Computed values

## cobalt(II) sulfide (CoS) in No. 129
r²SCAN+rVV10 results
states at the Fermi level per eV per atom of its element (Co 3d): 0.67
states at the Fermi level per eV per atom of its element (S 3p): 0.34

## Si3CSn2 in No. 44, (100) biaxial strain, ε = -1.5%
DFT-PBEsol results
lowest optical phonon at the zone centre (negative if imaginary): 53.14 cm⁻¹

## strontium metaborate (SrB2O4) in No. 60
r²SCAN+rVV10 results
lowest optical vibration at Γ: 50 cm⁻¹
highest vibration at Γ, with the longitudinal shift: 1598 cm⁻¹

## LiNb10O18 in No. 14
DFT (r2SCAN) results
shear modulus: 84.9 GPa
Young's modulus: 219 GPa
Poisson ratio: 0.29
density: 5.71 g/cm³
hydrostatic bulk modulus: 167 GPa
universal anisotropy index: 0.78

## Ca4SiBi in No. 15
DFT (r2SCAN) results
states at Fermi level with spin-orbit coupling: 0.22 per eV per atom

## TiRhCoZn in No. 216
hybrid DFT (HSE06) results
computed band gap: 0.00 eV

## cubic lanthanum oxide in No. 206, nitrogen at the oxygen position (NO)
hybrid DFT (HSE06) results
zero phonon line (electron capture at charge 0): 2.73 eV
relaxation energy (electron capture at charge 0): 0.96 eV
mean phonon energy (electron capture at charge 0): 45 meV
lower bound on the Huang Rhys factor (electron capture at charge 0): 21.6
classical barrier to nonradiative capture (electron capture at charge 0): 0.82 eV
emission peak if radiative (electron capture at charge 0): 1.77 eV

## LiTiCoGe in No. 216
DFT-PBEsol results
computed least direct gap: 1.67 eV

## CsCrVCl6 in No. 149, neutral lithium at an interstitial site (Li_i), 27 atoms/cell
DFT (r2SCAN) results
computed widest gap near the Fermi level: 1.278 eV
computed gap between filled and empty levels: 0.000 eV

## C12H16Cl2CuN4O8 in P-1
r²SCAN+rVV10 results
nearest neighbours (N–H): 1.02 Å
nearest neighbours (H–C): 1.08 Å
nearest neighbours (N–C): 1.34 Å
nearest neighbours (O–Cl): 1.44 Å
nearest neighbours (N–Cu): 1.99 Å

## SrCu2(SeO3)2Cl2 in No. 4
hybrid DFT (HSE06) results
computed least direct gap: 3.62 eV

## V3Rh in No. 71
DFT (r2SCAN) results
colour CIELAB (L*): 83
colour CIELAB (a*): 2
colour CIELAB (b*): 5
colour CIELAB (C*): 5

## Pd6PtAu2 in C2/m
DFT (r2SCAN) results
elastic constant (C46): -0.4 GPa

## ditungsten carbide (W2C) in No. 60, Sb as a dilute alloying solute
DFT (r2SCAN) results
remark: it replaces W
heat of solution at saturation: 4.85 eV
change of volume: 5.8 Å³ per solute atom

## BaCa(BO3)F in Cm
DFT (r2SCAN) results
elastic constant (C46): 1.2 GPa

## Ba3Rh(BO3)3 in No. 148
DFT (r2SCAN) results
highest polar longitudinal frequency: 1296 cm-1